Computed values

crystal & theory & rms displacement along one axis at 0 K (Ni) [Å] & rms displacement along one axis at 0 K (Zr) [Å] & rms displacement along one axis at 0 K (In) [Å] \\
\hline
L21 Ni₂ZrIn & r2SCAN & 0.050 & 0.036 & 0.035 \\